Computed values

When Lu2MgS4 in Fd-3m is calculated with r2SCAN meta-GGA, the crystal density is 5.08 g cm⁻³, the energy above the lowest-energy combination of other phases is -13 meV atom⁻¹ and the cohesive energy is 5.32 eV atom⁻¹.
When Pd4Cu in Fmmm is calculated with DFT (PBEsol), the K$_0$ is 197 GPa.
We ran WC on TiSiC$_2$ in R3m, #160 (R3m order with 25% unlike pairs) and found that its theoretical VBM–CBM gap is 1.00 eV.
When InNpSnCl$_6$ in P$\bar{3}$1c, #163 is calculated with r2SCAN+U, the E$_{hull}$ is 91 meV atom⁻¹ and the crystal density is 3.68 g cm⁻³.
When Ba3B6O11(OH)2 in Pc is calculated with r2SCAN meta-GGA, the ratio of bulk modulus to shear modulus is 2.18, the longitudinal speed of sound is 5.62 km s⁻¹, the shear wave velocity is 3.00 km s⁻¹, the average elastic wave velocity v$_m$ is 3.35 km s⁻¹, the T$_D$ is 441 K and the minimum lattice thermal conductivity is 1.3 W/m·K.
We ran r2SCAN meta-GGA on Y$_4$Zn$_2$GaAl in R$\bar{3}$m, #166 and found that its 11 component of the elastic stiffness tensor in Voigt notation is 137 GPa, its 12 component of the elastic stiffness tensor in Voigt notation is 40.0 GPa, its 13 component of the elastic stiffness tensor in Voigt notation is 27.5 GPa, its 33 component of the elastic stiffness tensor in Voigt notation is 149 GPa, its 44 component of the elastic stiffness tensor in Voigt notation is 38.9 GPa and its 14 component of the elastic stiffness tensor in Voigt notation is -15.8 GPa.
When rhombohedral barium titanium oxide is calculated with HSE06 hybrid DFT, the optical dielectric constant is 4.85, the refr. index is 2.20, the double refraction is 0.101, the electronic zero-frequency reflectivity R(0) is 0.141 and the electronic polarizability is 8.74 Å³ per formula unit. In the lab, BaTiO3 (P4mm) shows an electronic permittivity of 5.76 (approximate, square of visible refractive index 2.4), a refractive index of 2.365 (at 546 nm) and a size of the birefringence of 0.064 (single crystal, at 600 nm).
We ran r2SCAN meta-GGA on Rb5Li3O4 in P-43m (remark: doubtful: the cell and its end members may not have kept one structure) and found that its E$_{mix}$ (ref. Li$_2$O and Rb$_2$O, both Fm$\bar{3}$m) is 450.6 meV atom⁻¹.
We ran r2SCAN meta-GGA on Mn$_3$FeN$_3$ in P6$_3$/mmc, #194 and found that its zz component of the Mn electric-field-gradient tensor in its principal axis system is -5.03 ×10²¹ V/m², its η of the EFG at Mn is 0.84, its magnitude of e²qQ/h at the Mn site is 40.2 MHz, its highest NQR transition frequency for Mn is 10.9 MHz, its zz component of the Fe electric-field-gradient tensor in its principal axis system is 5.53 ×10²¹ V/m² and its η of the EFG at Fe is 0.00.
When Lu$_2$NbBiO$_8$ in C2, #5 is calculated with DFT (PBEsol), the ε$_s$ is 28.0.
When La2NiIr3Ga4 in P-4m2 is calculated with r2SCAN meta-GGA, the G is 31.2 GPa, the Young's modulus (Y) is 86.8 GPa, the Poisson's ratio ν is 0.39, the crystal density is 10.6 g cm⁻³, the bulk modulus is 134 GPa and the A^U is 0.46.
We ran r2SCAN meta-GGA on the (001) surface of NbWB in Cmcm, #63 (6.3 Å film) and found that its surface energy per unit area is 3.72 J/m2.
We ran r2SCAN meta-GGA on Zn$_2$SnSiAs$_4$ in I$\bar{4}$, #82 and found that its frequency of the most intense Raman mode is 193 cm-1, its area percentage of the strongest Raman peak is 24, its Raman efficiency of the strongest peak is 4300 ×10⁻⁹ per cm per sr, its total Raman scattering efficiency is 18000 ×10⁻⁹ per cm per sr and its average electronic contribution to the dielectric constant is 12.09.
We ran r2SCAN meta-GGA on ZrTiPd$_2$Cu$_2$Al$_2$ in P$\bar{4}$m2, #115 and found that its mean atomic volume is 15.0 Å³ per atom.
We ran r2SCAN meta-GGA on Mg2Pd2Au3 in C2/m and found that its 4d orbital population per Pd atom (occupied states) is 9.6, its centre of gravity of the occupied Pd 4d states with respect to the Fermi energy is -2.51 eV, its 5d orbital population per Au atom (occupied states) is 9.8 and its centre of gravity of the occupied Au 5d states with respect to the Fermi energy is -4.65 eV.
We ran r2SCAN with HSE06 band edges on Pm on Ca's site in Ca2Sb2O7 in Imma (site 4c at 0.25 0.25 0.25) (remark: 4f levels left out) and found that its (+1/0) donor level above the valence band is 3.76 eV and its (+1/0) donor level below the conduction band is 0.02 eV.
We ran HSE06 hybrid DFT on Be$_2$ZnSSe$_2$ in Cmc2$_1$, #36 and found that its unit-cell parameter a is 11.00 Å, its unit-cell edge length b is 6.409 Å, its c-axis length is 6.086 Å, its crystal density is 4.231 g cm⁻³ and its average nearest-neighbor distance is 2.186 Å.
We ran HSE06 with spin–orbit coupling on Sr$_2$SnBiP in P2$_1$/m, #11 and found that its undoped electrical conductivity over relaxation time at 300 K is 0.00056 ×10¹⁸ per Ω m s, its undoped electrical conductivity over relaxation time at 600 K is 0.082 ×10¹⁸ per Ω m s and its undoped electrical conductivity over relaxation time at 900 K is 0.55 ×10¹⁸ per Ω m s.
When Hf$_3$TaPbBi$_3$ in R3, #146 is calculated with r2SCAN, intrinsic part, bands filled at 300 K, the collinear spin Hall conductivity from r2SCAN with spins parallel to the spin current is 208 ħ/e S/cm and the r2SCAN SHC is -520 ħ/e S/cm.
We ran r2SCAN with HSE06 band edges on the oxygen vacancy (V$_\text{O}$) in aluminum orthotantalate in I4$_1$md, #109 (site 8b at 0 0.2 0.25) (remark: further charges may be stable) and found that its (+2/+1) double donor level above the valence band is 3.36 eV, its (+2/+1) double donor level below the conduction band is 0.91 eV, its (+1/0) donor level above the valence band is 3.94 eV and its (+1/0) donor level below the conduction band is 0.33 eV.
When anticotunnite dilithium sulfide is calculated with r2SCAN+D3(BJ), the lowest zone-center optical phonon frequency (negative if imaginary) is 92.26 cm-1, the direction-averaged optical dielectric constant is 4.134 and the zero-frequency electronic refractive index (directional average) is 2.033.
When KTi4Cl11 in P1 is calculated with r2SCAN+U, the d$_{NN}$(Ti–Cl) is 2.39 Å and the d$_{NN}$(K–Cl) is 3.36 Å.
When N on O's site in BaSbO(BO3) in Pnma (site 8d at 0.21 0.51 0.39) is calculated with r2SCAN with HSE06 band edges, the (0/-1) acceptor level above the valence band is 1.79 eV and the (0/-1) acceptor level below the conduction band is 3.04 eV.
When Mn substituting for Ni (site 3 of 7) in IrNi7GeSi7 in Pm (14.3% Mn) is calculated with rMS-RPBEl, the density of electronic states g(E) within roughly 0.4 eV on either side of the Fermi level is 0.275 states/eV per atom.